First-principles data

Task: estimate the PBEsol result for LiMgAg (space group I4mm) (wavelength: 350, thickness: 10).
Answer: yellowness b* 16, chroma C* 16, share of sunlight that a flat surface absorbs 17 %, transmittance of daylight through a film 10 nm thick 48 %, width of the hyperbolic range of photon energy 0.00 eV and contrast of the reflectance between polarisations at 350 nm 5 points

Q: What does PBEsol give for Ta2N3 (space group P-4m2) (wavelength: 633, thickness: 10)?
A: The yellowness b* is -3, the chroma C* is 3, the share of sunlight that a flat surface absorbs is 60 %, the share of daylight that a film 10 nm thick passes is 45 % and the width of the hyperbolic range of photon energy is 0.64 eV.

Q: What does r2SCAN give for RuOsBeO (space group P3m1) (wavelength: 633, thickness: 10)?
A: The yellowness b* is -7, the chroma C* is 7, the share of sunlight that a flat surface absorbs is 38 %, the transmittance of daylight through a film 10 nm thick is 15 %, the width of the hyperbolic range of photon energy is 0.02 eV and the contrast of the reflectance between polarisations at 633 nm is 1 points.

Q: What does PBEsol give for CaInSe2 (space group P4/nmm) (wavelength: 633, thickness: 10)?
A: The yellowness b* is -10, the chroma C* is 12, the share of sunlight that a flat surface absorbs is 57 %, the share of daylight that a film 10 nm thick passes is 58 % and the width of the hyperbolic range of photon energy is 1.24 eV.